Computed values

Q: What does DFT (r2SCAN) give for rhombohedral AlGa₃B₃N₇ (R3m) (at 12 GPa) (remark: without LO-TO splitting)?
A: The top zone-centre optical mode is 1257 cm-1.

Q: What does DFT (r2SCAN) give for cubic InCuPtTi (F4̄3m) (on the lattice of TiNiCuIn) (remark: without LO-TO splitting)?
A: The top zone-centre optical mode is 247 cm-1.

Q: What does DFT-PBEsol give for orthorhombic PdY (Cmcm) (-2.4% uniaxial strain along [010]) (remark: without LO-TO splitting)?
A: The top zone-centre optical mode is 184 cm-1.

Task: estimate the DFT (r2SCAN) result for Ga2Se2Te (I41md) (remark: without LO-TO splitting).
Answer: top zone-centre optical mode 285 cm-1

Q: What does r2SCAN+U give for monoclinic TiYSi₂O₇ (C2) (remark: without LO-TO splitting)?
A: The top zone-centre optical mode is 1043 cm-1.

Task: estimate the MACE-MPA-0 (machine-learned potential) result for monoclinic Sc₄SiGeTe₂ (P2/m) (remark: without LO-TO splitting).
Answer: top zone-centre optical mode 302 cm-1

Task: estimate the DFT-PBEsol result for SnSe2O6 (P21/c) (-2.4% biaxial strain in the (100) plane) (remark: without LO-TO splitting).
Answer: top zone-centre optical mode 854 cm-1

Task: estimate the DFT-PBEsol result for hexagonal NiZrSi (P6₃mc) (remark: without LO-TO splitting).
Answer: top zone-centre optical mode 362 cm-1